Calculated properties

Within r2SCAN + spin-orbit coupling, α-Na₂UO₄ is found to have an intrinsic Seebeck coefficient at 900 K of 540 uV/K.
Within HSE06 + spin-orbit coupling, Ca₂Zn₂As₃ in C2/m, No. 12 is found to have an intrinsic Seebeck coefficient at 600 K of -23 uV/K and an intrinsic Seebeck coefficient at 900 K of 34 uV/K.
Within r2SCAN + spin-orbit coupling, ordered Cd₀.₅Zn₀.₅Te in I4̄2d, No. 122 is found to have an intrinsic Seebeck coefficient at 900 K of -439 uV/K.
Within HSE06 + spin-orbit coupling, Tl₂PbZrSe₄ in C2/c, No. 15 is found to have an intrinsic Seebeck coefficient at 600 K of 71 uV/K and an intrinsic Seebeck coefficient at 900 K of 79 uV/K.
Within HSE06 + spin-orbit coupling, BiTeSe in C2/m, No. 12 is found to have a Seebeck coefficient S of the undoped material at 300 K along the principal axis of lowest conductivity of 84 uV/K, a Seebeck coefficient S of the undoped material at 600 K along the principal axis of lowest conductivity of 142 uV/K and a Seebeck coefficient S of the undoped material at 900 K along the principal axis of lowest conductivity of 154 uV/K.
SrWON₂ in P1, No. 1 was studied in r2SCAN + spin-orbit coupling (remark: The undoped crystal's own electrons and holes change the coefficient by 10 μV/K or more up to 10¹⁹ per cm³ at 900 K, and the second set's often at heavier doping and lower temperature too. Those values hang on the gap, and on giving electrons and holes the same relaxation time. r2SCAN usually makes a gap too narrow. HSE06 gives these bands a gap of 1.41 eV), where its intrinsic Seebeck coefficient along the direction of highest electrical conductivity at 600 K equals -304 uV/K, its intrinsic Seebeck coefficient along the direction of highest electrical conductivity at 900 K equals -247 uV/K, its intrinsic Seebeck coefficient along the second most conductive axis at 600 K equals -543 uV/K, its intrinsic Seebeck coefficient along the second most conductive axis at 900 K equals -341 uV/K, its Seebeck coefficient S of the undoped material at 600 K along the principal axis of lowest conductivity equals 836 uV/K and its Seebeck coefficient S of the undoped material at 900 K along the principal axis of lowest conductivity equals 598 uV/K.
Within HSE06 + spin-orbit coupling, NbRhGe in F-43m is found to have an intrinsic Seebeck coefficient at 900 K of -299 uV/K.
Within HSE06 + spin-orbit coupling, ordered CdTe₀.₅S₀.₅ in P4̄m2, No. 115 is found to have an intrinsic Seebeck coefficient at 600 K of -612 uV/K and an intrinsic Seebeck coefficient at 900 K of -426 uV/K.
BaMgAs₂ in Fmm2, No. 42 was studied in r2SCAN + spin-orbit coupling (remark: The undoped crystal's own electrons and holes change the coefficient by 10 μV/K or more up to 10²⁰ per cm³ at 300 K, up to 10²¹ at 600 K and up to 10²¹ at 900 K, and the second set's often at heavier doping and lower temperature too. Those values, of which some even have their sign reversed, hang on the gap, and on giving electrons and holes the same relaxation time. r2SCAN usually makes a gap too narrow. HSE06 gives these bands a gap of 0.12 eV), where its intrinsic Seebeck coefficient along the a axis at 300 K equals -61 uV/K, its intrinsic Seebeck coefficient along the a axis at 600 K equals -35 uV/K, its intrinsic Seebeck coefficient along the a axis at 900 K equals -27 uV/K, its intrinsic b-axis thermopower at 300 K equals 53 uV/K, its intrinsic b-axis thermopower at 600 K equals 115 uV/K and its intrinsic b-axis thermopower at 900 K equals 118 uV/K.
Within r2SCAN + spin-orbit coupling, SnAs₄Se₇ in P3̄m1, No. 164 (remark: The undoped crystal's own electrons and holes change the coefficient by 10 μV/K or more up to 10¹⁸ per cm³ at 300 K, up to 10¹⁹ at 600 K and up to 10²⁰ at 900 K, and the second set's often at heavier doping and lower temperature too. Those values, of which some even have their sign reversed, hang on the gap, and on giving electrons and holes the same relaxation time. r2SCAN usually makes a gap too narrow. HSE06 gives these bands a gap of 0.42 eV) is found to have an intrinsic Seebeck coefficient at 300 K of -182 uV/K and an intrinsic Seebeck coefficient at 600 K of -83 uV/K.
KCuHfS₃ in Cmcm, No. 63 was studied in r2SCAN + spin-orbit coupling (remark: The undoped crystal's own electrons and holes change the coefficient by 10 μV/K or more up to 10¹⁸ per cm³ at 900 K, and the second set's often at heavier doping and lower temperature too. Those values hang on the gap, and on giving electrons and holes the same relaxation time. r2SCAN usually makes a gap too narrow. HSE06 gives these bands a gap of 1.64 eV), where its intrinsic Seebeck coefficient at 600 K equals -25 uV/K and its intrinsic Seebeck coefficient at 900 K equals -45 uV/K.
TbP in Fm-3m was studied in HSE06, where its intrinsic Seebeck coefficient at 300 K equals -5 uV/K, its intrinsic Seebeck coefficient at 600 K equals -10 uV/K and its intrinsic Seebeck coefficient at 900 K equals -12 uV/K.
Within r2SCAN + spin-orbit coupling, Hg4Te2SeS in I-42m (remark: The undoped crystal's own electrons and holes change the coefficient by 10 μV/K or more up to 10¹⁹ per cm³ at 300 K, up to 10²⁰ at 600 K and up to 10²⁰ at 900 K, and the second set's often at heavier doping and lower temperature too. Those values, of which some even have their sign reversed, hang on the gap, and on giving electrons and holes the same relaxation time. r2SCAN usually makes a gap too narrow. HSE06 gives these bands no gap) is found to have an intrinsic Seebeck coefficient along the a axis at 300 K of -68 uV/K, an intrinsic Seebeck coefficient along the a axis at 600 K of -47 uV/K, an intrinsic Seebeck coefficient along the a axis at 900 K of -36 uV/K, a thermopower S (undoped, c direction, 300 K) of -15 uV/K, a thermopower S (undoped, c direction, 600 K) of -45 uV/K and a thermopower S (undoped, c direction, 900 K) of -47 uV/K.